First-principles data

1. ordered Sr0.2Ca0.8O (space group I4/m): DFT-r2SCAN crystallographic density D_x 3.77 g/cm3, decomposition energy ΔE_d (compound minus competing phases) 24 meV per atom, E_coh 5.58 eV/atom
2. amorphous Zn25.9Sn9.9In7.3O56.8: r²SCAN+rVV10 (remark: a learned potential made the glass) mass density ρ_m 6.17 g/cm3
3. Bi4O5S (space group P2/c): r²SCAN+rVV10 crystallographic density D_x 9.12 g/cm3, decomposition energy ΔE_d (compound minus competing phases) 31 meV per atom, E_coh 3.95 eV/atom
4. amorphous Ge13.7Ti9.3Ga8.6Ta2.7O65.7: r²SCAN+rVV10 (remark: a learned potential made the glass) dens. 4.482 g/cm3, E-modulus 72.056 GPa, average cation CN 4.628, bond length averaged over all bonds 1.849 Å, energy of formation -2.308 eV/atom